First-principles data

Compound; Space group; System; Method; Surface ionisation energy by G0W0 [eV]; Surface electron affinity by G0W0 at the most stable face [eV]
LiGaPo2; I-42d; (110)-oriented surface; band alignment in G0W0 (on r2SCAN's bands); 5.89; 4.21
smithite AgAsS2; -; (001)-oriented surface; band alignment in G0W0 (on r2SCAN's bands); 6.09; 3.81